Computed values

Crystal	Space group	System	Method	Result
hexagonal Sb₂Te	-	-	r²SCAN+rVV10	mean absorption of a small sphere in water from 400 to 700 nm 7.2 μm² per μm³
TiMoP2	P-6m2	-	DFT-r2SCAN	mean absorption of a small sphere in water from 400 to 700 nm 10.4 μm² per μm³
rhombohedral NaMo₂S₄	R3̄m	wavelength: 633, thickness: 10	DFT-PBEsol	mean absorption of a small sphere in water from 400 to 700 nm 15.7 μm² per μm³; mean absorption of a small sphere in water from 700 to 1350 nm 10.7 μm² per μm³; mean ε2 of the transitions between bands from 800 to 2500 nm 19.4